Experimentally, NbSe2 (P63/mmc) has a Sommerfeld coefficient of 20.49 mJ/(mol K²). monoclinic NbSe2 (No. 12) was studied in PBEsol+DMFT, where its electronic heat capacity coefficient γ equals 4.809 mJ/(mol K²).

karelianite (V2O3) (-2% (11-20) biaxial strain) was studied in PBEsol+DMFT, where its electronic heat capacity coefficient γ equals 32.305 mJ/(mol K²).

Within PBEsol+DMFT, TiW2CN2 (Amm2) is found to have an electronic heat capacity coefficient γ of 0.588 mJ/(mol K²).

tetragonal Ir12CoNi2 (No. 87) was studied in PBEsol+DMFT, where its electronic heat capacity coefficient γ equals 58.71 mJ/(mol K²).

A15 Cr3Pt (Pm-3n) was studied in PBEsol+DMFT, where its electronic heat capacity coefficient γ equals 22.796 mJ/(mol K²).

tetragonal Hf3Mn2Pd (No. 123) (+2% (110) biaxial strain) was studied in PBEsol+DMFT, where its electronic heat capacity coefficient γ equals 12.924 mJ/(mol K²).

tetragonal Zr4CoAg(110) surface (No. 123) (6.8 Å thick film) was studied in PBEsol+DMFT, where its electronic heat capacity coefficient γ equals 24.324 mJ/(mol K²).

cubic CoV (No. 221) was studied in PBEsol+DMFT, where its electronic heat capacity coefficient γ equals 29.24 mJ/(mol K²).

Within PBEsol+DMFT, cubic TaNiCuAl (No. 216) is found to have an electronic heat capacity coefficient γ of 4.448 mJ/(mol K²).

monoclinic VPtS2Se2 (No. 12) was studied in PBEsol+DMFT, where its electronic heat capacity coefficient γ equals 15.810 mJ/(mol K²).

RuPt2CuAl2 (P-4m2) was studied in PBEsol+DMFT, where its electronic heat capacity coefficient γ equals 9.606 mJ/(mol K²).

rhombohedral Mn7Co (No. 166) was studied in PBEsol+DMFT, where its electronic heat capacity coefficient γ equals 148.64 mJ/(mol K²).